formula	space group	system	theory	remark	result
Mg3Ti3In2	Amm2	-	r²SCAN	-	enthalpy of formation -0.11 eV/atom
GaPSe2S2	P222	-	r²SCAN and r²SCAN+rVV10	signs depend on the cell's orientation	electro-optic coefficient r52 1.88 pm/V; electro-optic coefficient r41 1.27 pm/V; electro-optic coefficient r63 1.02 pm/V
O45.45Hf18.18Si18.18N18.18 glass	-	Nb at the Hf position (Nb_Hf), site-to-site average	HSE	this method missed its lab check in oxides; a learned potential made the glass	vertical defect level above Ev, charge state +1 to 0 3.80 eV; vertical CTL (+1 → 0) depth from the CBM 0.62 eV; vertical defect level above Ev, charge state 0 to +1 1.82 eV; vertical CTL (0 → +1) depth from the CBM 2.57 eV; vertical defect level above Ev, charge state -1 to 0 2.50 eV; vertical CTL (-1 → 0) depth from the CBM 1.93 eV
Rh3InSnS2	R-3m	-	r²SCAN	-	electric field gradient Vzz at Sn 35.0 ×10²¹ V/m²; EFG asymmetry parameter η at the Sn site 0.00; electric field gradient Vzz at S -2.83 ×10²¹ V/m²; EFG asymmetry parameter η at the S site 0.00; S NQCC (absolute value) 4.75 MHz; position of the highest-frequency peak in the sulfur NQR spectrum 2.38 MHz